{"compound": "Na2Mo2O7", "space_group": "Cmce", "method": "r2SCAN", "Λ at κ_cum/κL = 0.5 (r2SCAN phonon BTE, 300 K) [nm]": 8.0, "proportion of heat-carrying phonon scattering due to four-phonon interactions in an r2SCAN BTE calculation at room temperature [%]": 14.1}
{"compound": "RbMgHgBr5", "space_group": "C2/c, No. 15", "method": "r²SCAN+rVV10", "ΔE_hull [meV/atom]": 48, "cohesion energy [eV per atom]": 2.67, "density [g/cm^3]": 4.57, "heat of formation with spin-orbit effects included [eV per atom]": -1.314}
{"compound": "ScInSe2O8", "space_group": "P-3m1", "method": "PBEsol", "cell volume per atom [Å³ per atom]": 17.0}
{"compound": "CaDyScO4", "space_group": "Pnma, No. 62", "method": "r2SCAN", "remark": "4f levels left out", "calculated E_gap [eV]": 3.99}